DFT results

Zn6Cu3Pt2 (P1, No. 1); r2SCAN; R at λ = 450 nm: 53 %; R at λ = 550 nm: 64 %; R at λ = 633 nm: 74 %; R at λ = 650 nm: 76 %
Pd2Mg9Y3 (Immm, No. 71); r2SCAN; R at λ = 450 nm: 55 %; R at λ = 550 nm: 57 %; R at λ = 633 nm: 66 %; R at λ = 650 nm: 67 %
AuSb2Te (R-3m, No. 166); r2SCAN+rVV10; R at λ = 450 nm: 85 %; R at λ = 550 nm: 86 %; R at λ = 633 nm: 88 %; R at λ = 650 nm: 89 %
Rh4PrB4 (P42/nmc, No. 137); r2SCAN; R at λ = 450 nm: 53 %; R at λ = 550 nm: 51 %; R at λ = 633 nm: 52 %; R at λ = 650 nm: 53 %